compound & symmetry & case & method & result \\
\hline
CuCl2·2H2O & Pmna & - & r²SCAN+U+rVV10 & quadrupole coupling size (O) 10.4 MHz; highest NQR line (O) 3.01 MHz; field gradient Vzz (H) 3.61 ×10²¹ V/m²; field gradient's asymmetry (H) 0.16; quadrupole coupling size (H) 0.249 MHz; highest NQR line (H) 0.197 MHz \\
FeCo2Pd & P4/mmm, #123 & lattice fixed to that of FeCo2Ni & vdW-DF-cx & theoretical band gap 0.00 eV \\
Sc3RuGa2AlGe2 & Amm2 & - & DFT-r2SCAN & unscreened plasma energy of free electrons 2.14 eV; least unscreened plasma energy over polarisations 1.86 eV; lowest plasmon 16.07 eV; sunlight absorbed by an opaque piece 50 %; daylight through a 10 nm film 22 %; width of hyperbolic range 0.00 eV \\
hafnium disulphide (HfS2) & R-3m, #166 & two-dimensional (2D) nanosheet, 1-layer & PET-OMat-S+D3(BJ) (machine-learned potential) & cleavage energy 0.39 J/m2 \\
wurtzite gallium(III) nitride & P6_3mc, #186 & (C_N + Ca_Ga) complex & DFT-r2SCAN & transition level above valence band (+2/-1) 0.22 eV; transition level above valence band (-1/-2) 2.23 eV \\
Ba5Nb2O10 & Cmc2_1, #36 & (110) surface plane, half a plane of Ba4O2 termination above O, from the bulk band edges & DFT-HSE06 & surface ionization energy 4.27 eV \\
La9In3N2 & P-3m1, #164 & - & DFT-r2SCAN & density 6.64 g/cm³ \\
Ca2Hf3O8 & C2/m, #12 & - & DFT-r2SCAN & theoretical least direct gap 4.87 eV \\
BaCaF4 & Cmc2_1, #36 & - & vdW-DF-C09 & theoretical smallest direct gap 6.448 eV \\
Ga3AlN4 & P-43m, #215 & free holes & HSE06 with spin–orbit coupling & Seebeck coefficient at 300 K (doping 1e+18 per cm³) 668 μV/K; Seebeck coefficient at 300 K (doping 1e+19 per cm³) 469 μV/K; Seebeck coefficient at 300 K (doping 1e+20 per cm³) 274 μV/K; Seebeck coefficient at 300 K (doping 1e+21 per cm³) 101 μV/K \\
Rb4Fe2S5 & P-1, #2 & - & r²SCAN+rVV10 & energy above hull 0.0 meV/atom; cohesive energy 3.74 eV/atom; density 3.29 g/cm³ \\
Sr3Ca5Mn7FeO24 & Cm, #8 & - & r²SCAN+U & magnetisation 0.19 T; spin polarisation at Fermi level 68 % \\